Calculated properties

| formula | space group | method | result |
|---|---|---|---|
| Al$_{3}$FeSn$_{2}$Y$_{3}$ | P$\bar{6}$2m, hexagonal | r²SCAN | average Bader volume per Y atom 16.6 Å³; average Bader volume per Fe atom 23.5 Å³; average Bader volume per Al atom 17.0 Å³; average Bader volume per Sn atom 35.7 Å³ |
| K4ZrO4 | P-1 | r²SCAN | average Bader volume per K atom 20.9 Å³; average Bader volume per Zr atom 13.5 Å³; average Bader volume per O atom 20.9 Å³ |
| NiS$_{5}$V$_{2}$ | Cmcm, orthorhombic | r2SCAN+rVV10 | average Bader volume per Ni atom 10.6 Å³; average Bader volume per V atom 8.4 Å³; average Bader volume per S atom 22.5 Å³ |
| In$_{4}$Ir$_{2}$Mg | R$\bar{3}$m, rhombohedral | r²SCAN | average Bader volume per Mg atom 8.9 Å³; average Bader volume per Ir atom 29.1 Å³; average Bader volume per In atom 22.8 Å³ |
| La2ScAg3 | P4/mmm | r²SCAN | average Bader volume per La atom 24.8 Å³; average Bader volume per Sc atom 12.6 Å³; average Bader volume per Ag atom 28.9 Å³ |
| BaMgRuP | P4/nmm | r2SCAN+rVV10 | average Bader volume per Ba atom 30.9 Å³; average Bader volume per Mg atom 34.6 Å³; average Bader volume per Ru atom 16.8 Å³; average Bader volume per P atom 21.6 Å³ |
| Mg4ZnO4(OH)2 | P-3m1 | r2SCAN+rVV10 | average Bader volume per Mg atom 4.5 Å³; average Bader volume per Zn atom 8.5 Å³; average Bader volume per O atom 13.9 Å³; average Bader volume per H atom 2.2 Å³ |
| CsZnBr3 | C2/m, No. 12 | r2SCAN+rVV10 | average Bader volume per Cs atom 38.8 Å³; average Bader volume per Zn atom 13.7 Å³; average Bader volume per Br atom 39.6 Å³ |